Calculated properties

- Rb2TiSeS2 in P-1: r2SCAN+rVV10 energy above the hull (EAH) 41 meV per atom, atomisation energy per atom 4.12 eV per atom, ρ 3.12 g/cm^3
- ZnTiN2 (zinc titanium nitride) in I-42d: DFT-r2SCAN Zn-projected mean phonon frequency 171 cm^-1, Ti-projected mean phonon frequency 338 cm^-1, N-projected mean phonon frequency 528 cm^-1
- B1 LiF(100) covered by cubic CdS(110): r2SCAN+rVV10 with HSE06 band edges valence band offset Ev(CdS) − Ev(LiF) 3.63 eV, conduction band offset Ec(CdS) − Ec(LiF) -6.11 eV
- intermetallic Ni2MnGa in Fm-3m: DFT-r2SCAN Ni 3d projected DOS at the Fermi level (states/eV per Ni atom) 1.11, Mn 3d projected DOS at the Fermi level (states/eV per Mn atom) 0.31, Ga 4s projected DOS at the Fermi level (states/eV per Ga atom) 0.053, Ga 4p projected DOS at the Fermi level (states/eV per Ga atom) 0.42
- intermetallic TiCdMg2 in P4/mmm: DFT (LDA) (remark: doubtful: it includes the strain energy of another functional's geometry) enthalpy of formation 0.02 eV per atom
- NaAgGeF6 in P-31c: DFT-r2SCAN V/N 14.0 Å3/atom
- intermetallic Pd2MgCu3 in P4/mmm: DFT-r2SCAN electronic DOS in a window of about ±0.2 eV centered on the Fermi energy 0.309 states/eV per atom
- intermetallic Y5IrAg4 in P4/mmm: DFT-r2SCAN bulk modulus K 81 GPa
- intermetallic BaCu8Zn4 in I4/mmm: DFT-r2SCAN V/N 15.0 Å3/atom
- La3RhC4 (lanthanum rhodium carbide) in C2/m: DFT-r2SCAN ε2^inter(0.5 eV) 47, ε2^inter(0.75 eV) 39, ε2^inter(1 eV) 43, ε2^inter(1.25 eV) 33, ε2^inter(1.5 eV) 19, ε2^inter(2 eV) 8.7
- FeVTe3 (iron vanadium telluride) in P2_1/m: r2SCAN+rVV10 shear modulus 17.8 GPa, elastic modulus 43.7 GPa, Poisson's ratio ν 0.23, ρ 6.29 g/cm^3, bulk modulus (K) 24.7 GPa, universal elastic anisotropy index 1.1
- cubic HfO2(111) on top of antiferroelectric PbZrO3(011): r2SCAN+rVV10 separation work 1.37 J/m^2, shortest interatomic distance across the interface 1.96 Å, interface dipole (ID) 0.08 eV